Calculated properties

compound; space group; case; functional; remark; result
MnLaBaS4; Cmcm; -; DFT-r2SCAN; -; "La quadrupolar coupling constant C_Q (absolute value) 45.6 MHz; highest La NQR frequency 9.73 MHz; principal EFG component V_zz at the Mn site 2.13 ×10²¹ V/m²; Mn quadrupolar asymmetry parameter η_Q 0.07; Mn quadrupolar coupling constant C_Q (absolute value) 17.0 MHz; highest Mn NQR frequency 5.09 MHz"
ScKRb2I6; Fm-3m; -; DFT-HSE06; -; "theoretical minimum direct band gap 3.52 eV; theoretical energy gap including spin-orbit interaction 3.31 eV; theoretical lowest direct energy gap with spin–orbit effects 3.31 eV"
MoLiO2; R-3m; -; r2SCAN+U and HSE06; -; "ion-clamped dielectric constant 5.81; vibrational part of the static dielectric constant 10.9; RI 2.41; Δn 0.784; reflectivity below the band gap 0.171; high-frequency polarizability α_∞ 5.97 Å³ per formula unit"
ZnHgWO4; Cc; -; DFT-r2SCAN; -; "hole effective mass (harmonic mean over directions) 0.747 m_0; highest Γ-point phonon frequency of the simulation cell 914.5 cm⁻¹; ΔH_mix relative to Zn2WO4 (C2/c) and Hg2WO4 (C2/c) -103.7 meV atom⁻¹"
Al6AuCuLa2(001) surface; P4mm; terminated by La over Al; DFT-r2SCAN; -; workfunction 2.55 eV
ZnAu2F8; P21/c; Au on Zn's site, in the growth that favours it most; r2SCAN with HSE06 band edges; -; "defect formation energy at the valence band maximum (q = +1) -1.06 eV; defect formation energy at the valence band maximum (q = 0) 0.26 eV; defect formation energy at the valence band maximum (q = -1) 3.46 eV"
MoBiN3; Pmc21; -; PET-OMat-S+D3(BJ) (machine-learned potential); without LO-TO splitting; highest optical phonon frequency at Γ 932 cm⁻¹
Hf3UC4; R-3m; -; DFT-r2SCAN; -; "D_calc 12.88 g cm⁻³; energy above the lowest-energy combination of other phases 10 meV atom⁻¹; crystal binding energy relative to isolated atoms 7.75 eV atom⁻¹; density of states at the Fermi level 0.34 per eV per atom"
V2UO6; P42/mnm; -; r2SCAN+U; -; "energy above the convex hull 52 meV atom⁻¹; D_calc 6.92 g cm⁻³"
Ru3MoY2; R-3m; -; r2SCAN+rVV10; -; formation energy per atom -0.28 eV atom⁻¹
NiP2; Pnnm; -; DFT-r2SCAN; -; "Ni 3d PDOS at E_F (states/eV/Ni atom) 0.22; P 3p PDOS at E_F (states/eV/P atom) 0.13"
Ga5AuTe8; C2; -; r2SCAN+rVV10; -; electron effective mass m* 0.18 m_0
Mg4BaGe3; P4/mmm; -; r2SCAN + spin-orbit coupling; The undoped crystal's own electrons and holes change the coefficient by 10 μV/K or more up to 10²⁰ per cm³ at 300 K, up to 10²¹ at 600 K and up to 10²¹ at 900 K, and the second set's often at heavier doping and lower temperature too. Those values hang on the overlap, and on giving electrons and holes the same relaxation time. r2SCAN can close a real gap. HSE06 gives these bands no gap; "electrical conductivity per relaxation time σ/τ of the undoped material at 300 K 23 ×10¹⁸ per Ω m s; electrical conductivity per relaxation time σ/τ of the undoped material at 600 K 28 ×10¹⁸ per Ω m s; electrical conductivity per relaxation time σ/τ of the undoped material at 900 K 35 ×10¹⁸ per Ω m s"
MgMn2P2O8F2; P1; -; r2SCAN+U shifted to the HSE06 gap; -; "static refractive index n(0) 1.75; ion-clamped dielectric constant 3.08; n(589 nm) 1.80; long-wavelength Δn 0.162; Δn(589 nm) 0.184; V_d 18"
D03 LaMg3(110)/orthorhombic Cd2GeAs4(001) junction, lattice match 3; -; -; r2SCAN+rVV10; this method failed a lab check: work of separation; W_sep 1.38 J m-2
U2SOTe2; P-4m2; (1,1) superlattice; SevenNet-l3i5 (machine-learned potential); -; formation energy per atom -1.39 eV atom⁻¹